Simulation summary

With MEAM (force field), we obtain for TiNiAl4 (space group F222) an atomic volume of 15.4 Å³ per atom.
With r²SCAN+rVV10, we obtain for hexagonal Nb2AlC(0001) grown on hexagonal Ta2AlC(0001) a work of separation of 6.64 J/m2, a minimum interfacial distance of 3.03 Å and a Φ(Nb2AlC) − Φ(Ta2AlC) of -0.284 eV.
Calculations on Cs2AlH4F (space group P4/mmm) with PBEsol yield a calculated energy band gap of 1.81 eV.
With r²SCAN + spin-orbit coupling, we obtain for InCrF6 (space group R-3) a magnetocrystalline anisotropy constant of -0.026 MJ/m³, a magnetocrystalline anisotropy (MCA) of -0.017 meV per magnetic atom and a spin-only magnetisation of 0.33 T.
With r2SCAN, we obtain for the (201) surface of Ca2Au2Pb (space group P4/mbm) (terminated by Au over Ca) a work function of 3.10 eV.
With r²SCAN+rVV10, we obtain for tetragonal PaAs2(001) grown on cubic ScS(100) a work of separation of 0.98 J/m2, a minimum interfacial distance of 2.80 Å and a Φ(PaAs2) − Φ(ScS) of 1.96 eV.
Calculations on Bi6MgNb3O18 (space group P1) with HSE06 yield a largest sphere-integrated O moment magnitude of 0.23 μ_B.
Calculations on Sc2ZrAl (space group I-4m2) with r2SCAN yield a real dielectric function ε_1(633 nm) of -3.1 and an ε_2 at 633 nm of 25.
Calculations on the (010) surface of CuHg2InSe4 (space group Cm) (6.3 Å film) with PBEsol yield a surface ionisation energy of 5.01 eV.
With r2SCAN, we obtain for SrCaSmBiO6 (space group P-1) a formation enthalpy of -2.61 eV/atom.
With r2SCAN, we obtain for D03 Fe3Ge a lowest optical-branch frequency at the BZ center (negative for an imaginary mode) of 196.8 cm-1.
With r2SCAN, we obtain for ordered AgGa0.5Al0.5O2 (space group Pc) a magnetic moment of 0.00 μ_B/atom.